| Crystal | Symmetry | Case | Method | Calculated E_gap [eV] |
|---|---|---|---|---|
| Co4LiGaGe2 | P4/nmm | 2 + 2 superlattice | PBEsol+SOC | 0.00 |
| triclinic C₁₁H₁₂N₄O₃S | #2 | - | r2SCAN+rVV10 | 2.73 |
| Y₂.₁₆₇In₃.₈₃₃WO₁₂ | #148 | random-alloy phase | HSE06 | 4.14 |
| tetragonal intermetallic AgPt₄Zn₃ | #139 | using the MgPt₄Zn₃ cell parameters | PBEsol | 0.00 |